Formula; Functional; Remark; Electronic contribution to the film's out-of-plane dielectric constant
orthorhombic lanthanum yttrium oxide (100)/face-centered cubic silver(110) stack; r2SCAN+rVV10; this method missed its lab check; 4.32
tetragonal lanthanum oxyfluoride (001)/hexagonal titanium(10-10) stack; r2SCAN+rVV10; this method missed its lab check; 3.15
hexagonal boron nitride (0001)/cubic niobium nitride (100) stack; r2SCAN+rVV10; this method missed its lab check; 2.74
monoclinic zirconia(110)/cubic iridium(100) stack; r2SCAN+rVV10; this method missed its lab check; 5.00
tetragonal magnesium fluoride (100)/cubic zirconium nitride (100) stack; r2SCAN+rVV10; this method missed its lab check; 1.96